Computed values

| Crystal | Space group | Functional | Volume [A^3/atom] |
|---|---|---|---|
| SnZn₂Ir₂RhY₃ | Amm2, No. 38 | DFT-r2SCAN | 19.7 |